Calculated properties

DFT-r2SCAN gives orthorhombic ScTaP (Pnma) a N(EF) including spin-orbit coupling of 0.39 per eV per atom and an atomization energy per atom with SOC of 6.05 eV/atom. DFT-r2SCAN gives tetragonal Hf4NbZn5 (P4/mmm) a N(EF) including spin-orbit coupling of 0.21 per eV per atom and an atomization energy per atom with SOC of 3.96 eV/atom.